First-principles data

[r2SCAN+rVV10] C₁₀H₂₂Cl₂CuN₂O₈S₂ (P1̄, No. 2): magnetic moment = 0.02 Bohr magnetons per atom
[DFT-r2SCAN] YV2Co10 (Immm): magnetic moment = 1.15 Bohr magnetons per atom; vs observed: YV2Co10 (ThMn12 type, I4/mmm): saturation moment per atom 0.553 μB (77 K)
[DFT-r2SCAN] Mg₄Ti₁₅ReN₂₀ (P2/m, No. 10) (remark: the magnetic order is undecided): magnetic moment = 0.01 Bohr magnetons per atom
[HSE06+D3(BJ)] TiPt₃S₆Te₂ (P3m1, No. 156): magnetic moment = 0.03 Bohr magnetons per atom
[DFT-r2SCAN] Pd4As (P-421c): magnetic moment = 0.00 Bohr magnetons per atom
[DFT-r2SCAN] La₂Mg₃Co₂Al (Cm, No. 8): magnetic moment = 0.00 Bohr magnetons per atom
[r2SCAN+rVV10] Sn₂VO₃(BO₃) (P2₁/c, No. 14) (remark: the magnetic order is undecided): magnetic moment = 0.19 Bohr magnetons per atom
[DFT-r2SCAN] ScTiCo₂ (P4/mmm, No. 123): magnetic moment = 0.27 Bohr magnetons per atom
[r2SCAN+U+rVV10] MnPoI₆ (P3̄1m, No. 162): magnetic moment = 0.00 Bohr magnetons per atom
[DFT-HSE06] Ca₂LaGa₃O₈ (Pmc2₁, No. 26): magnetic moment = 0.00 Bohr magnetons per atom
[r2SCAN+rVV10] LiSr₂As (R3m, No. 160): magnetic moment = 0.00 Bohr magnetons per atom
[optB86b-vdW] Li₆LaYAs₄ (P3̄m1, No. 164): magnetic moment = 0.00 Bohr magnetons per atom
[DFT-r2SCAN] Tl₂PtNp₃O₁₂ (R3̄m, No. 166): magnetic moment = 0.06 Bohr magnetons per atom
[SCAN0] KGeVCl₆ (C2, No. 5), all spins aligned parallel: magnetic moment = 0.22 Bohr magnetons per atom
[DFT-r2SCAN] VFe₂Ni (R3̄m, No. 166): magnetic moment = 0.78 Bohr magnetons per atom
[r2SCAN+rVV10] barite-type BaBeF₄: magnetic moment = 0.00 Bohr magnetons per atom